Calculated properties

With r²SCAN, we obtain for hexagonal Laves phase Os2Pr a states at the Fermi level of 0.97 per eV per atom.